| Formula | Space group | System | Theory | Result |
|---|---|---|---|---|
| InGa4P5 | R3m | -1% uniaxial strain along [0001] | GGA-PBEsol | lowest optical phonon at the zone centre (negative if imaginary) 46.51 cm⁻¹ |
| Ti3Cu4 | I4/mmm | +0.5% uniaxial strain along [001] | GGA-PBEsol | lowest optical phonon at the zone centre (negative if imaginary) 115.9 cm⁻¹ |
| Sn3MgO4 | Amm2 | sheared by +1.5% between the [010] and [100] axes | rVV10 | lowest optical phonon at the zone centre (negative if imaginary) 73.98 cm⁻¹ |
| GaAlSb2 | R3m | - | r2SCAN meta-GGA | lowest optical phonon at the zone centre (negative if imaginary) 41.38 cm⁻¹ |
| LaCdAsO | P4/nmm | - | SevenNet-0 (machine-learned potential) | lowest optical phonon at the zone centre (negative if imaginary) 34.89 cm⁻¹ |
| Zn3InGaS6 | R3m | - | MACE-MPA-0 (machine-learned potential) | lowest optical phonon at the zone centre (negative if imaginary) 33.23 cm⁻¹ |
| TiTaInC | P63mc | - | HSE06 hybrid DFT | lowest optical phonon at the zone centre (negative if imaginary) 62.02 cm⁻¹ |
| KAgF6 | R-3m | at 6 gigapascals | r2SCAN meta-GGA | lowest optical phonon at the zone centre (negative if imaginary) -86.50 cm⁻¹; mean electronic relative permittivity 3.317; long-wavelength refractive index (mean over directions) 1.821 |
| Li3BrICl | Cc | +0.75% biaxial strain parallel to (100) | GGA-PBEsol | lowest optical phonon at the zone centre (negative if imaginary) 34.72 cm⁻¹; mean electronic relative permittivity 2.955; long-wavelength refractive index (mean over directions) 1.719 |
| Ru3Al | Fm-3m | - | MACE-MPA-0 (machine-learned potential) | lowest optical phonon at the zone centre (negative if imaginary) 73.34 cm⁻¹ |
| nickel diselenide | P-3m1 | -2.4% biaxial strain parallel to (0001) | rVV10 | lowest optical phonon at the zone centre (negative if imaginary) 120.9 cm⁻¹ |
| PtAl4 | R-3m | on the lattice of NiAl4 | HSE06 hybrid DFT | lowest optical phonon at the zone centre (negative if imaginary) 98.40 cm⁻¹ |